Computed values

r²SCAN run on AcRh2O6 (#162) finished: atomic volume = 13.9 Å³/atom